First-principles data

Compound & Space group & Theory & Result \\
\hline
CaY2O4 & Fd-3m, cubic & r²SCAN & conventional cell volume 884.8 Å³; number of atoms in the cell 56 \\
CoPdNi & P3m1, trigonal & PBEsol & conventional cell volume 36.08 Å³; number of formula units Z 1 \\